Simulation summary

crystal; symmetry; method; unit-cell volume (Z = 1) [Å³]
Zr2AgSi; P4/mmm; PET-MAD-S 1.6 (machine-learned potential); 74.00